Simulation summary

crystal, symmetry, functional, result
Zn₃Au₂Sr, "P6/mmm, hexagonal", r2SCAN, unit cell volume 116.6 Å³; number of atoms in the cell 6; volume per atom 19.43 Å³
As₄S₄N₂H₆, "C2, monoclinic", r2SCAN+rVV10, unit cell volume 577.9 Å³; number of formula units Z 2
Al₈CuRh₂, "C2/m, monoclinic", PBEsol, unit cell volume (Z = 2) 328.2 Å³; volume per atom 14.92 Å³
NbTaO₅, "P2₁/m, monoclinic", PBEsol, unit cell volume (Z = 2) 193.6 Å³; volume per atom 13.83 Å³
NiAl2, P-3m1, SevenNet-0 (machine-learned potential), unit cell volume 41.42 Å³; number of atoms in the cell 3; volume per atom 13.81 Å³
Ca2La2O5, C2/m, r2SCAN, unit cell volume 2242 Å³; number of atoms in the cell 144
WC-type NbN, "P6̄m2, hexagonal", CHGNet 0.3.0 (machine-learned potential), unit cell volume (Z = 1) 22.23 Å³
Zn₄Au₅Pd, "Cmmm, orthorhombic", r2SCAN, unit cell volume 313.0 Å³; number of atoms in the cell 20
Al₂Cu₄Sr, "I4/mcm, tetragonal", r2SCAN, unit cell volume (Z = 4) 456.1 Å³
InPtLa, "P6̄2m, hexagonal", PET-MAD-S 1.6 (machine-learned potential), unit cell volume 215.0 Å³; number of formula units Z 3
In4GaP4As, Imm2, PBEsol, unit cell volume (20 atoms) 495.9 Å³; volume per atom 24.79 Å³
CeFe2Ge2, I4/mmm, PET-OMat-S (machine-learned potential), unit cell volume (10 atoms) 165.8 Å³
BiZnS₂Cl, "C2/m, monoclinic", HSE06, unit cell volume (Z = 4) 439.2 Å³; volume per atom 21.96 Å³
SnPb₅S₅Se, "P3m1, trigonal", LDA, unit cell volume (Z = 1) 306.8 Å³
TiWTa₂, "F4̄3m, cubic", TPSS, unit cell volume 269.9 Å³; number of formula units Z 4
IrLaGe, "P4/nmm, tetragonal", r2SCAN+rVV10, unit cell volume (6 atoms) 130.5 Å³
CuNiTe, "F4̄3m, cubic", PET-OMat-S (machine-learned potential), unit cell volume 202.9 Å³; number of formula units Z 4
AlAu₂Zr, "P6₃/mmc, hexagonal", PBEsol, unit cell volume 144.8 Å³; number of atoms in the cell 8
MnTiS₄, "P2/m, monoclinic", BEEF-vdW, unit cell volume (Z = 1) 123.7 Å³
beta-V₂Mg₂O₇, -, PBEsol, unit cell volume (22 atoms) 265.9 Å³
InGaB2As4, Amm2, mBEEF, unit cell volume (16 atoms) 305.2 Å³
Pd₃Li₂B, "P4₃32, cubic", B3LYP, unit cell volume 323.3 Å³; number of formula units Z 4
post-aragonite SrCO₃, -, PBEsol, unit cell volume 114.6 Å³; number of formula units Z 2
ZrS2, P21/m, r2SCAN, unit cell volume 123.1 Å³; number of atoms in the cell 6